Computed values

r2SCAN+rVV10 with HSE06 band edges predicts that a F$_\text{O}$ center in C$_{12}$H$_{10}$CdN$_{2}$O$_{8}$ (space group P2/c, No. 13) (site 4g at 0.04 0.2 0.61, in equilibrium with the phases into which the crystal would decompose) (remark: further charges may be stable) has a defect formation energy at the valence band maximum (q = +1) of -1.02 eV.
r2SCAN with HSE06 band edges predicts that an Al$_\text{C}$ center in 24R-silicon carbide (site 3a at 0 0 0.24, in the growth that favours it most) (remark: further charges may be stable) has a defect formation energy at the valence band maximum (q = +3) of 4.14 eV, a defect formation energy at the valence band maximum (q = +2) of 4.96 eV, a defect formation energy at the valence band maximum (q = +1) of 5.87 eV, a defect formation energy at the valence band maximum (q = 0) of 7.26 eV and a defect formation energy at the valence band maximum (q = -1) of 9.52 eV.
r2SCAN with HSE06 band edges gives a Br$_\text{Se}$ center in silver hexaselenohypodiphosphate (space group P2$_{1}$2$_{1}$2$_{1}$, No. 19) (site 4a at 0.24 0.2 0.79, in the growth that favours it most) a defect formation energy at the valence band maximum (q = +1) of 0.61 eV and a defect formation energy at the valence band maximum (q = -1) of 2.16 eV.
r2SCAN with HSE06 band edges predicts that an Y$_\text{i}$ center in gamma-yttrium disilicate (in the growth that favours it most) (remark: further charges may be stable) has a defect formation energy at the valence band maximum (q = +3) of -7.97 eV, a defect formation energy at the valence band maximum (q = +2) of -3.95 eV, a defect formation energy at the valence band maximum (q = +1) of 1.11 eV and a defect formation energy at the valence band maximum (q = 0) of 6.93 eV.
r2SCAN with HSE06 band edges gives a Zn$_\text{i}$ center in rutile zinc fluoride (in the growth that favours it most) a defect formation energy at the valence band maximum (q = +2) of -6.61 eV and a defect formation energy at the valence band maximum (q = 0) of 3.45 eV.
r2SCAN with HSE06 band edges gives interstitial O in SbO2F (space group Cc) (in equilibrium with the phases into which the crystal would decompose) a defect formation energy at the valence band maximum (q = 0) of 3.09 eV and a defect formation energy at the valence band maximum (q = -1) of 6.32 eV.
r2SCAN with HSE06 band edges gives an Al$_\text{Si}$ center in melilite-type barium magnesium disilicate (in the growth that favours it most) (remark: further charges may be stable) a defect formation energy at the valence band maximum (q = +1) of 1.72 eV, a defect formation energy at the valence band maximum (q = 0) of 1.51 eV and a defect formation energy at the valence band maximum (q = -1) of 3.48 eV.
r2SCAN with HSE06 band edges predicts that a Ho$_\text{Ca}$ center in Sr$_{6}$CaHf(BO$_{3}$)$_{6}$ (space group R-3, No. 148) (in the growth that favours it most) has a defect formation energy at the valence band maximum (q = +1) of -3.84 eV, a defect formation energy at the valence band maximum (q = 0) of 1.30 eV and a defect formation energy at the valence band maximum (q = -1) of 7.65 eV.
r2SCAN with HSE06 band edges predicts that a Fe$_\text{Sb}$ center in antimony trioxide (space group Pccn, No. 56) (in the growth that favours it most) (remark: further charges may be stable) has a defect formation energy at the valence band maximum (q = -1) of 2.97 eV and a defect formation energy at the valence band maximum (q = -2) of 5.88 eV.
r2SCAN with HSE06 band edges gives an Al$_\text{Zn}$ center in ZnMo$_{2}$O$_{7}$ (space group P2$_{1}$, No. 4) (in the growth that favours it most) (remark: further charges may be stable) a defect formation energy at the valence band maximum (q = +1) of -2.49 eV and a defect formation energy at the valence band maximum (q = 0) of 1.00 eV.
r2SCAN with HSE06 band edges gives a C$_\text{O}$ center in La$_{2}$Pd$_{2}$O$_{5}$ (space group P4$_{2}$/m, No. 84) (site 8k at 0.2 0.59 0.24, in the growth that favours it most) a defect formation energy at the valence band maximum (q = +2) of 4.98 eV, a defect formation energy at the valence band maximum (q = +1) of 6.17 eV, a defect formation energy at the valence band maximum (q = 0) of 7.10 eV, a defect formation energy at the valence band maximum (q = -1) of 9.12 eV and a defect formation energy at the valence band maximum (q = -2) of 12.89 eV.
r2SCAN with HSE06 band edges predicts that a Sn$_\text{In}$ center in Sc$_{4}$In$_{2}$O$_{9}$ (space group P-3c1, No. 165) (in the growth that favours it most) has a defect formation energy at the valence band maximum (q = +1) of -3.22 eV and a defect formation energy at the valence band maximum (q = -1) of 5.40 eV.
r2SCAN with HSE06 band edges gives a P$_\text{Cr}$ center in AgBiCr$_{2}$O$_{8}$ (space group I-4, No. 82) (site 2d at 0 0.5 0.75, in equilibrium with the phases into which the crystal would decompose) (remark: further charges may be stable; By its imaginary polar vibration the perfect crystal would distort at 0 K, and these numbers are for the undistorted form) a defect formation energy at the valence band maximum (q = -1) of 2.22 eV.
r2SCAN with HSE06 band edges predicts that a V$_\text{O}$ center in Bi$_{4}$Ta$_{2}$O$_{11}$ (space group P-1, No. 2) (site 2i at 0.48 0.45 0.69, in the growth that favours it most) (remark: further charges may be stable) has a defect formation energy at the valence band maximum (q = +2) of -3.45 eV, a defect formation energy at the valence band maximum (q = +1) of -0.55 eV and a defect formation energy at the valence band maximum (q = 0) of 2.09 eV.
r2SCAN with HSE06 band edges gives an Al$_\text{Sn}$ center in In$_{4}$Sn$_{3}$O$_{12}$ (space group P1, No. 1) (site 1a at 0.4 0.69 0.86, in the growth that favours it most) a defect formation energy at the valence band maximum (q = +3) of -0.83 eV, a defect formation energy at the valence band maximum (q = 0) of 1.93 eV and a defect formation energy at the valence band maximum (q = -1) of 3.31 eV.
r2SCAN with HSE06 band edges predicts that a V$_\text{Ge}$ center in skutterudite Rh$_{2}$Ge$_{3}$Se$_{3}$ (site 18f at 0.01 0.17 0.84, in the growth that favours it most) (remark: further charges may be stable) has a defect formation energy at the valence band maximum (q = +1) of 3.02 eV, a defect formation energy at the valence band maximum (q = 0) of 2.34 eV, a defect formation energy at the valence band maximum (q = -1) of 2.36 eV and a defect formation energy at the valence band maximum (q = -2) of 2.69 eV.
r2SCAN with HSE06 band edges predicts that a Sn$_\text{In}$ center in Cu$_{2}$ScInO$_{4}$ (space group P-3m1, No. 164) (in the growth that favours it most) (remark: further charges may be stable) has a defect formation energy at the valence band maximum (q = +1) of -0.48 eV and a defect formation energy at the valence band maximum (q = 0) of 1.56 eV.
r2SCAN+rVV10 with HSE06 band edges predicts that a Zn$_\text{P}$ center in Sr$_{2}$ZnP$_{2}$ (space group Ibam, No. 72) (in the growth that favours it most) has a defect formation energy at the valence band maximum (q = +3) of 0.38 eV, a defect formation energy at the valence band maximum (q = +2) of 0.50 eV, a defect formation energy at the valence band maximum (q = +1) of 0.97 eV, a defect formation energy at the valence band maximum (q = -1) of 3.10 eV and a defect formation energy at the valence band maximum (q = -2) of 4.60 eV.
r2SCAN+rVV10 with HSE06 band edges predicts that a V$_\text{I}$ center in rhenium triiodide (space group P2$_{1}$/m, No. 11) (site 4f at 0.15 0.59 0.98, in equilibrium with the phases into which the crystal would decompose) (remark: further charges may be stable) has a defect formation energy at the valence band maximum (q = +1) of 0.88 eV and a defect formation energy at the valence band maximum (q = 0) of 1.59 eV.
r2SCAN with HSE06 band edges gives a V$_\text{Zn}$ center in SrCaZnP$_{2}$ (space group Cmc2$_{1}$, No. 36) (in the growth that favours it most) (remark: further charges may be stable) a defect formation energy at the valence band maximum (q = +2) of 1.44 eV, a defect formation energy at the valence band maximum (q = +1) of 1.92 eV, a defect formation energy at the valence band maximum (q = 0) of 2.05 eV and a defect formation energy at the valence band maximum (q = -2) of 2.17 eV.
r2SCAN+rVV10 with HSE06 band edges predicts that a La$_\text{Cu}$ center in La$_{3}$Cu$_{3}$Bi$_{4}$ (space group I-43d, No. 220) (in the growth that favours it most) (remark: further charges may be stable) has a defect formation energy at the valence band maximum (q = +2) of 4.64 eV.
r2SCAN with HSE06 band edges gives a Na$_\text{i}$ center in NaBaP$_{3}$O$_{9}$ (space group P2$_{1}$2$_{1}$2$_{1}$, No. 19) (in the growth that favours it most) (remark: further charges may be stable) a defect formation energy at the valence band maximum (q = +1) of -3.38 eV.
r2SCAN with HSE06 band edges gives a V$_\text{Se}$ center in AgCuHgSiSe$_{4}$ (space group I-4, No. 82) (in the growth that favours it most) a defect formation energy at the valence band maximum (q = +2) of 0.80 eV, a defect formation energy at the valence band maximum (q = 0) of 1.08 eV, a defect formation energy at the valence band maximum (q = -1) of 2.27 eV and a defect formation energy at the valence band maximum (q = -2) of 3.40 eV.
r2SCAN with HSE06 band edges predicts that Sn on Sb's site in MgAgSb (space group I-4c2) (in the growth that favours it most) has a defect formation energy at the valence band maximum (q = 0) of 0.84 eV and a defect formation energy at the valence band maximum (q = -1) of 0.84 eV.